rhombohedral Ag4CaSb2 [No. 166]
functional: r2SCAN
energy above the hull (EAH): 22 meV/atom
E_coh: 2.99 eV/atom
N(EF): 0.13 per eV per atom
unrenormalised electronic heat capacity coefficient: 2.17 mJ/(mol K²)
theoretical density: 7.58 g cm⁻³
DFT+SOC formation energy: -0.323 eV/atom

V6AuGa [Pm-3]
functional: r2SCAN
energy above the hull (EAH): 16 meV/atom
E_coh: 4.47 eV/atom
N(EF): 1.13 per eV per atom
unrenormalised electronic heat capacity coefficient: 21.36 mJ/(mol K²)
theoretical density: 8.36 g cm⁻³
DFT+SOC formation energy: -0.204 eV/atom

orthorhombic AlNi3Ti2 [No. 65]
functional: r2SCAN
energy above the hull (EAH): 96 meV/atom
E_coh: 4.95 eV/atom
N(EF): 0.64 per eV per atom
unrenormalised electronic heat capacity coefficient: 9.00 mJ/(mol K²)
theoretical density: 6.39 g cm⁻³

tetragonal Ir2KAs2 [No. 139]
functional: r2SCAN
energy above the hull (EAH): 0.0 meV/atom
E_coh: 4.71 eV/atom
N(EF): 0.25 per eV per atom
unrenormalised electronic heat capacity coefficient: 2.95 mJ/(mol K²)
theoretical density: 8.79 g cm⁻³
DFT+SOC formation energy: -0.514 eV/atom

tetragonal Mn2Hf3Mg [No. 123]
functional: r2SCAN
energy above the hull (EAH): 127 meV/atom
E_coh: 4.51 eV/atom
N(EF): 0.27 per eV per atom
unrenormalised electronic heat capacity coefficient: 3.84 mJ/(mol K²)
theoretical density: 10.32 g cm⁻³
DFT+SOC formation energy: 0.021 eV/atom

tetragonal Ga2RuSc3 [No. 123]
functional: r2SCAN
energy above the hull (EAH): 0.0 meV/atom
E_coh: 4.71 eV/atom
N(EF): 0.40 per eV per atom
unrenormalised electronic heat capacity coefficient: 5.70 mJ/(mol K²)
theoretical density: 5.82 g cm⁻³

tetragonal InNi6Ta [No. 123]
functional: r2SCAN
energy above the hull (EAH): 0.0 meV/atom
E_coh: 5.02 eV/atom
N(EF): 0.13 per eV per atom
unrenormalised electronic heat capacity coefficient: 2.48 mJ/(mol K²)
theoretical density: 10.97 g cm⁻³
DFT+SOC formation energy: -0.243 eV/atom

monoclinic PdSb4 [No. 14]
functional: r2SCAN+rVV10
energy above the hull (EAH): 79 meV/atom
E_coh: 3.26 eV/atom
N(EF): 0.35 per eV per atom
unrenormalised electronic heat capacity coefficient: 4.20 mJ/(mol K²)
theoretical density: 7.49 g cm⁻³
DFT+SOC formation energy: -0.130 eV/atom

Co3As [Cmcm]
functional: r2SCAN
energy above the hull (EAH): 137 meV/atom
E_coh: 4.23 eV/atom
N(EF): 0.52 per eV per atom
unrenormalised electronic heat capacity coefficient: 4.92 mJ/(mol K²)
theoretical density: 8.68 g cm⁻³

CeCm4O10 [I4/mmm]
functional: r2SCAN
energy above the hull (EAH): 4 meV/atom
E_coh: 6.33 eV/atom
N(EF): 0.47 per eV per atom
unrenormalised electronic heat capacity coefficient: 1.32 ×10⁻⁴ k_B/K per atom
theoretical density: 10.74 g cm⁻³
total magnetic moment: 24 μB per formula unit

Er4Os7Ge6 [Im-3m]
functional: r2SCAN
remark: 4f levels left out
energy above the hull (EAH): 16 meV/atom
N(EF): 0.88 per eV per atom
unrenormalised electronic heat capacity coefficient: 35.0 mJ/(mol K²)
theoretical density: 14.22 g cm⁻³
DFT+SOC formation energy: -0.514 eV/atom

tetragonal InPt3Sc4 [No. 123]
functional: r2SCAN
energy above the hull (EAH): 66 meV/atom
E_coh: 5.53 eV/atom
N(EF): 0.52 per eV per atom
unrenormalised electronic heat capacity coefficient: 9.76 mJ/(mol K²)
theoretical density: 9.75 g cm⁻³
DFT+SOC formation energy: -1.065 eV/atom

rhombohedral Ir3Mg2Ge2 [No. 166]
functional: r2SCAN
energy above the hull (EAH): 56 meV/atom
E_coh: 5.07 eV/atom
N(EF): 0.44 per eV per atom
unrenormalised electronic heat capacity coefficient: 7.28 mJ/(mol K²)
theoretical density: 11.55 g cm⁻³
DFT+SOC formation energy: -0.399 eV/atom

MgAg7In2Sn2 [I4/mmm]
functional: r2SCAN
energy above the hull (EAH): 123 meV/atom
E_coh: 2.71 eV/atom
N(EF): 0.34 per eV per atom
unrenormalised electronic heat capacity coefficient: 9.5 mJ/(mol K²)
theoretical density: 8.32 g cm⁻³
DFT+SOC formation energy: 0.048 eV/atom

tetragonal MoVTa [No. 129]
functional: r2SCAN
energy above the hull (EAH): 99 meV/atom
E_coh: 6.17 eV/atom
N(EF): 1.03 per eV per atom
unrenormalised electronic heat capacity coefficient: 7.29 mJ/(mol K²)
theoretical density: 11.62 g cm⁻³
DFT+SOC formation energy: -0.088 eV/atom

BaRu2AsP [I4mm]
functional: r2SCAN
energy above the hull (EAH): 0.0 meV/atom
E_coh: 5.13 eV/atom
N(EF): 0.34 per eV per atom
unrenormalised electronic heat capacity coefficient: 4.00 mJ/(mol K²)
theoretical density: 7.15 g cm⁻³

rhombohedral Al8NbZr3 [No. 160]
functional: r2SCAN
energy above the hull (EAH): 32 meV/atom
E_coh: 4.89 eV/atom
N(EF): 0.41 per eV per atom
unrenormalised electronic heat capacity coefficient: 11.5 mJ/(mol K²)
theoretical density: 4.71 g cm⁻³

tetragonal IrNiMn2 [No. 119]
functional: r2SCAN
energy above the hull (EAH): 82 meV/atom
E_coh: 4.86 eV/atom
N(EF): 0.52 per eV per atom
unrenormalised electronic heat capacity coefficient: 4.92 mJ/(mol K²)
theoretical density: 11.56 g cm⁻³
DFT+SOC formation energy: -0.297 eV/atom

Mg2FePt9 [P4/mmm]
functional: r2SCAN
energy above the hull (EAH): 1 meV/atom
E_coh: 5.46 eV/atom
N(EF): 0.81 per eV per atom
unrenormalised electronic heat capacity coefficient: 22.9 mJ/(mol K²)
theoretical density: 17.18 g cm⁻³
DFT+SOC formation energy: -0.496 eV/atom

Sr2AgGaN [P21/m]
functional: r2SCAN
energy above the hull (EAH): 79 meV/atom
E_coh: 3.33 eV/atom
N(EF): 0.44 per eV per atom
unrenormalised electronic heat capacity coefficient: 5.15 mJ/(mol K²)
theoretical density: 5.03 g cm⁻³

trigonal Pa2ThO6 [No. 164]
functional: r2SCAN
energy above the hull (EAH): 15 meV/atom
E_coh: 7.91 eV/atom
N(EF): 0.26 per eV per atom
unrenormalised electronic heat capacity coefficient: 5.58 mJ/(mol K²)
theoretical density: 10.47 g cm⁻³
DFT+SOC formation energy: -3.949 eV/atom

ScFePt6 [P4/mmm]
functional: r2SCAN
energy above the hull (EAH): 5 meV/atom
E_coh: 6.05 eV/atom
N(EF): 0.63 per eV per atom
unrenormalised electronic heat capacity coefficient: 11.84 mJ/(mol K²)
theoretical density: 17.33 g cm⁻³
DFT+SOC formation energy: -0.677 eV/atom

trigonal Y3NS2 [No. 164]
functional: r2SCAN
energy above the hull (EAH): 37 meV/atom
E_coh: 5.97 eV/atom
N(EF): 0.34 per eV per atom
unrenormalised electronic heat capacity coefficient: 4.80 mJ/(mol K²)
theoretical density: 5.08 g cm⁻³

LiBaPu2Br8 [P2/m]
functional: r2SCAN+rVV10
energy above the hull (EAH): 76 meV/atom
E_coh: 3.91 eV/atom
N(EF): 0.47 per eV per atom
unrenormalised electronic heat capacity coefficient: 13.3 mJ/(mol K²)
theoretical density: 5.08 g cm⁻³
DFT+SOC formation energy: -1.940 eV/atom

CeNiRhAs2 [P4/nmm]
functional: r2SCAN
energy above the hull (EAH): 43 meV/atom
E_coh: 4.90 eV/atom
N(EF): 0.68 per eV per atom
unrenormalised electronic heat capacity coefficient: 8.00 mJ/(mol K²)
theoretical density: 8.53 g cm⁻³

orthorhombic AlMoW2 [No. 40]
functional: r2SCAN
energy above the hull (EAH): 17 meV/atom
E_coh: 6.43 eV/atom
N(EF): 0.43 per eV per atom
unrenormalised electronic heat capacity coefficient: 4.04 mJ/(mol K²)
theoretical density: 13.33 g cm⁻³
DFT+SOC formation energy: -0.126 eV/atom

monoclinic Cd2Rb3O4 [No. 12]
functional: r2SCAN
energy above the hull (EAH): 101 meV/atom
E_coh: 2.88 eV/atom
N(EF): 0.43 per eV per atom
unrenormalised electronic heat capacity coefficient: 9.00 mJ/(mol K²)
theoretical density: 4.70 g cm⁻³

tetragonal Al4AgSr2Ge3 [No. 115]
functional: r2SCAN
energy above the hull (EAH): 122 meV/atom
E_coh: 3.57 eV/atom
N(EF): 0.28 per eV per atom
unrenormalised electronic heat capacity coefficient: 6.7 mJ/(mol K²)
theoretical density: 4.67 g cm⁻³

monoclinic VHfTe4 [No. 10]
functional: r2SCAN+rVV10
energy above the hull (EAH): 66 meV/atom
E_coh: 4.30 eV/atom
N(EF): 0.34 per eV per atom
unrenormalised electronic heat capacity coefficient: 4.80 mJ/(mol K²)
theoretical density: 7.27 g cm⁻³
DFT+SOC formation energy: -0.701 eV/atom

tetragonal Al14V [No. 136]
functional: r2SCAN
energy above the hull (EAH): 93 meV/atom
E_coh: 3.66 eV/atom
N(EF): 0.42 per eV per atom
unrenormalised electronic heat capacity coefficient: 14.8 mJ/(mol K²)
theoretical density: 2.99 g cm⁻³

LiCdZnF6 [P42nm]
functional: r2SCAN
energy above the hull (EAH): 46 meV/atom
E_coh: 3.40 eV/atom
N(EF): 0.26 per eV per atom
unrenormalised electronic heat capacity coefficient: 5.49 mJ/(mol K²)
theoretical density: 4.59 g cm⁻³

Ca3Zn2In [P4/mmm]
functional: r2SCAN
energy above the hull (EAH): 41 meV/atom
E_coh: 2.28 eV/atom
N(EF): 0.52 per eV per atom
unrenormalised electronic heat capacity coefficient: 7.32 mJ/(mol K²)
theoretical density: 3.94 g cm⁻³